According to DFT-r2SCAN, Rh$_{3}$TaZn$_{2}$ in Cmmm has a G of 76.7 GPa, an elastic modulus of 206 GPa, a Poisson's ratio σ of 0.34, a crystal density of 12.1 g/cm^3, a bulk modulus of 214 GPa and a universal anisotropy factor A$_{U}$ of 0.88.
At the r2SCAN+rVV10 level, Sr2Sc2Bi2S in I4/mmm shows a G of 24.9 GPa, an elastic modulus of 63.9 GPa, a Poisson's ratio σ of 0.29, a crystal density of 5.81 g/cm^3, a bulk modulus of 49.4 GPa and a universal anisotropy factor A$_{U}$ of 1.2.
At the DFT-r2SCAN level, FeNi2InN in P4/mmm shows a G of 81.1 GPa, an elastic modulus of 212 GPa, a Poisson's ratio σ of 0.31, a crystal density of 8.70 g/cm^3, a bulk modulus of 186 GPa and a universal anisotropy factor A$_{U}$ of 0.13.
At the DFT-r2SCAN level, Cu$_{3}$LaZn$_{2}$ in Cmmm shows a G of 38.8 GPa, an elastic modulus of 103 GPa, a Poisson's ratio σ of 0.32, a crystal density of 7.75 g/cm^3, a bulk modulus of 96.6 GPa and a universal anisotropy factor A$_{U}$ of 0.30.
According to DFT-r2SCAN, B$_{3}$Ho in Pmc2$_{1}$ has a G of 137 GPa and an elastic modulus of 323 GPa.
At the DFT-r2SCAN level, NbRh$_{5}$Ti$_{6}$ in Immm shows a G of 69.2 GPa, an elastic modulus of 186 GPa, a Poisson's ratio σ of 0.34, a crystal density of 8.27 g/cm^3, a bulk modulus of 196 GPa and a universal anisotropy factor A$_{U}$ of 0.17.
According to DFT-r2SCAN, As$_{4}$Ba$_{2}$Fe$_{3}$K$_{2}$P$_{4}$Ru$_{5}$ in P1 has a G of 34 GPa and an elastic modulus of 86 GPa.
At the DFT-r2SCAN level, Ag$_{2}$Ca$_{5}$Sb in I4/mcm shows a G of 17.8 GPa, an elastic modulus of 45.5 GPa, a Poisson's ratio σ of 0.28, a crystal density of 3.75 g/cm^3, a bulk modulus of 34.0 GPa and a universal anisotropy factor A$_{U}$ of 0.71.
At the DFT-r2SCAN level, AuBa$_{6}$Pt$_{2}$Rh in R3 shows a G of 10.3 GPa, an elastic modulus of 27.2 GPa, a Poisson's ratio σ of 0.32, a crystal density of 6.38 g/cm^3, a bulk modulus of 25.7 GPa and a universal anisotropy factor A$_{U}$ of 0.26.
At the DFT-r2SCAN level, Ba$_{3}$IrMgO$_{6}$ in R-3c shows a G of 48.6 GPa, an elastic modulus of 127 GPa, a Poisson's ratio σ of 0.31, a crystal density of 7.11 g/cm^3, a bulk modulus of 109 GPa and a universal anisotropy factor A$_{U}$ of 0.38.
At the DFT-r2SCAN level, TaRuAs in F-43m shows a G of 73.1 GPa, an elastic modulus of 196 GPa, a Poisson's ratio σ of 0.34, a crystal density of 11.3 g/cm^3, a bulk modulus of 207 GPa and a universal anisotropy factor A$_{U}$ of 0.20.
According to DFT-r2SCAN, Au$_{3}$Cu$_{2}$ in Immm has a G of 29.5 GPa, an elastic modulus of 83.2 GPa, a Poisson's ratio σ of 0.41, a crystal density of 15.7 g/cm^3, a bulk modulus of 153 GPa and a universal anisotropy factor A$_{U}$ of 5.7.